Simulation summary

When an atomically thin sheet of CaOBr (space group C2/m) (1-layer) is calculated with DFT (LDA), the surface electron affinity is 5.15 eV.
When the orthorhombic BeSiN2(100) surface (space group Pna2_1) (thickness t = 12.4 Å) is calculated with WC, the surface electron affinity is 3.18 eV.
We ran DFT (r2SCAN) on the CaCoN(100) surface (space group P4_2/mmc) (terminated by Co2N over Ca2N, from the bulk band edges) and found that its surface electron affinity is 4.31 eV.
When a (100)-oriented slab of BiAlO3 (≈8-Å-thick layer, indices in the ordered crystal's lattice basis) is calculated with HLE17, the electron affinity is 3.91 eV.
We ran HISS on the orthorhombic perovskite YInO3(100) surface (thickness t = 8.7 Å) and found that its surface electron affinity is 3.23 eV.
When the (012) surface of Ge2SeS (space group Pmc21) (ending in Se over S and Ge, from the bulk band edges) is calculated with hybrid DFT (HSE06), the surface electron affinity is 3.82 eV.
We ran hybrid DFT (HSE06) on the (11-20) surface of MgNH (space group P6/m) (ending in 2 H over MgNH, from the bulk band edges) and found that its surface electron affinity is 1.96 eV.
We ran HISS on the (100) surface of RbK2NbO4 (space group I-42m) (5.9 Å film) and found that its surface electron affinity is 0.88 eV.
When the CuGaTeSe(010) surface (space group Cc) (terminated by Cu over GaTeSe, from the bulk band edges) is calculated with hybrid DFT (HSE06), the surface electron affinity is 4.01 eV.
We ran hybrid DFT (HSE06) on the ordered Mg0.5Zn0.5O(010) surface (space group Pmc2_1) (terminated by ZnO over MgO, from the bulk band edges) and found that its surface electron affinity is 3.59 eV.
We ran DFT (PBEsol) on the (100) surface of CdZnSe2 (space group Pmn21) (4.1 Å film) and found that its surface electron affinity is 3.56 eV.
When the Cu2Te2O5Cl2(110) surface (space group P-4) (terminated by O over Cl, from the bulk band edges) is calculated with DFT (r2SCAN), the surface electron affinity is 5.12 eV.